Co6Ru [C2/m] was studied in PBEsol+DMFT, where its Sommerfeld coefficient equals 82.32 mJ/(mol K²).
Within PBEsol+DMFT, Cr3Ge [Pm-3n] is found to have a Sommerfeld coefficient of 9.268 mJ/(mol K²).
RuN2 [Pnnm] was studied in PBEsol+DMFT, where its Sommerfeld coefficient equals 3.396 mJ/(mol K²).
Ti3In [Pm-3m] was studied in PBEsol+DMFT, where its Sommerfeld coefficient equals 12.732 mJ/(mol K²).